Simulation summary

compound, space group, system, functional, mean Rh 3d5/2 core-level binding energy from core-hole calculations [eV], largest Rh 3d5/2 core-level shift between any two sites [eV]
Mg4Rh3P, Im-3m, element: Rh, "r²SCAN, with a core hole", 306.29, 0.00